With r2SCAN, we obtain for Co₂PtSi₂ (P4/mbm, no. 127) an elastic constant (C11) of 382 GPa, an elastic constant (C12) of 200 GPa, an elastic constant (C13) of 148 GPa, an elastic constant (C33) of 376 GPa, an elastic constant (C44) of 75.6 GPa and an elastic constant (C66) of 93.4 GPa.
Calculations on AgIn₅Te₈ (C2, no. 5) with r²SCAN+rVV10 yield an elastic constant (C46) of 0.0 GPa.